1. Ca<sub>4</sub>As<sub>2</sub>O(001) deposited on bismuth telluride (0001): r2SCAN+rVV10 W<sub>sep</sub> 0.432 J/m², d<sub>min</sub> (film–substrate) 3.16 angstrom, interface dipole potential step ΔV -0.797 eV
2. NaTlMgBr<sub>6</sub> [P-31c]: r2SCAN+rVV10 mean atomic volume 29.3 Å^3/atom
3. Sr<sub>2</sub>Pd<sub>4</sub>CuGe<sub>3</sub> [P-4m2]: r2SCAN meta-GGA mean Bader atomic volume of strontium 18.0 Å^3, mean Bader atomic volume of palladium 21.5 Å^3, mean Bader atomic volume of copper 15.3 Å^3, mean Bader atomic volume of germanium 18.9 Å^3
4. diplatinum silicide (101) deposited on bismuth(01-12), lattice match 4: r2SCAN+rVV10 W<sub>sep</sub> 1.50 J/m², d<sub>min</sub> (film–substrate) 2.77 angstrom, work function of Pt<sub>2</sub>Si minus that of Bi 0.873 eV